{"formula": "rhombohedral ordered Mg0.2Zn0.8S", "sg": "R3m", "xc": "r2SCAN", "volume of the conventional unit cell (hexagonal axes, 30 atoms) [Å³]": 604.8, "volume per atom [Å³]": 20.16}
{"formula": "K2PtF4", "sg": "P4/mmm", "xc": "r2SCAN", "volume of the conventional unit cell (Z = 1) [Å³]": 127.3}